First-principles data

- L21 FeCo₂Ge, aluminum-on-iron substitution, 1/8 substitution: r²SCAN electronic density of states near the Fermi level (within about 0.4 eV) 0.214 states/eV per atom, total spin magnetic moment of the cell 43 μB, highest spin magnetic moment among all atomic sites 3.083 μB
- PtSi₂ (Pnnm), tin-on-platinum substitution, 1/8 substitution: vdW-DF-C09 electronic density of states near the Fermi level (within about 0.4 eV) 0.281 states/eV per atom
- Sr3PtPd8 (C2/m): vdW-DF2 electronic density of states near the Fermi level (within about 0.4 eV) 0.627 states/eV per atom
- Sc₇Ni₂Te₂ (Imm2), +1.5% uniaxial deformation along [100]: GGA-PBEsol electronic density of states near the Fermi level (within about 0.4 eV) 0.962 states/eV per atom, E(ε) − E(0) 1.364 meV atom⁻¹, uniaxial normal stress (compression negative) 1.374 GPa